crystal; theory; valence band offset E_v(Ca3BN3) − E_v(ZnSiN2) [eV]; conduction band offset E_c(Ca3BN3) − E_c(ZnSiN2) [eV]
P4/mmm Ca3BN3(110) on Pna21 ZnSiN2(010); r2SCAN+rVV10 with HSE06 band edges; 1.07; -2.52